Computed values

* RbKGa2Cl8 (R-3): r2SCAN+rVV10 shifted to the HSE06 gap refractive index at long wavelengths 1.64, electronic permittivity 2.71, refractive index at 589 nm 1.67, birefringence at long wavelengths 0.004, birefringence at 589 nm 0.005, Abbe number 46
* SrF3 (P21/m, no. 11): r2SCAN shifted to the HSE06 gap refractive index at long wavelengths 1.68, electronic permittivity 2.83, refractive index at 589 nm 1.75, birefringence at long wavelengths 0.623, birefringence at 589 nm 0.767, onset of direct absorption at 1 per μm 3.97 eV
* Sr8P5Br (I-4): r2SCAN+rVV10 shifted to the HSE06 gap refractive index at long wavelengths 2.63, electronic permittivity 6.92, refractive index at 589 nm 3.07, birefringence at long wavelengths 0.042, birefringence at 589 nm 0.112, onset of direct absorption at 1 per μm 2.32 eV
* K3Ce2ScS6 (C2/m): r2SCAN+rVV10 shifted to the HSE06 gap refractive index at long wavelengths 2.04, electronic permittivity 4.16, refractive index at 589 nm 2.10, birefringence at long wavelengths 0.110, birefringence at 589 nm 0.133, Abbe number 19
* Li4O3H3Cl (P21/m, no. 11): r2SCAN shifted to the HSE06 gap refractive index at long wavelengths 1.49, electronic permittivity 2.23, refractive index at 589 nm 1.50, birefringence at long wavelengths 0.010, birefringence at 589 nm 0.010, Abbe number 59
* LiCdScCl6 (P-31c): r2SCAN shifted to the HSE06 gap refractive index at long wavelengths 1.81, electronic permittivity 3.29, refractive index at 589 nm 1.85, birefringence at long wavelengths 0.023, birefringence at 589 nm 0.025, Abbe number 33
* Ti2CeO5 (P-1, no. 2): r2SCAN+U shifted to the HSE06 gap refractive index at long wavelengths 2.36, electronic permittivity 5.58, refractive index at 589 nm 2.14, birefringence at long wavelengths 0.510, birefringence at 589 nm 0.655, onset of direct absorption at 1 per μm 0.89 eV
* NpIn2RbCl6 (R3, no. 146): r2SCAN+rVV10 shifted to the HSE06 gap refractive index at long wavelengths 1.82, electronic permittivity 3.31, refractive index at 589 nm 1.86, birefringence at long wavelengths 0.007, birefringence at 589 nm 0.011, Abbe number 27